Simulation summary

orthorhombic Al1 Co4 Mn3 (Cmmm) by r²SCAN (remark: another spin order may be lower) → net magnetic moment 12.11 μB per formula unit
cubic Li4 N1 Na5 S3 (P-43m) by r²SCAN → total moment μ_tot 0.00 μB per formula unit
orthorhombic Cr3 Rh5 (Amm2) by r²SCAN → total spin moment per formula unit 1.77 μB
FrLi2Al6Sb3Te6 (P-4m2) by r²SCAN → total spin moment per formula unit 0.00 μB
cubic Mo24 Pt1 W7 (Fm-3m) by r²SCAN → total spin moment per formula unit 0.00 μB
rhombohedral Ba24 Bi15 Nb1 O64 (R3m) by r²SCAN → net moment per formula unit 0.00 μB
Na2LiBe2F7 (P-421m) by r²SCAN → magnetic moment 0.00 μB/formula unit
orthorhombic Al5 Fe6 Mn1 (Cmmm) by SCAN+rVV10 (remark: doubtful; other calculations of this phase find no net moment) → total magnetic moment per formula unit 4.73 Bohr magnetons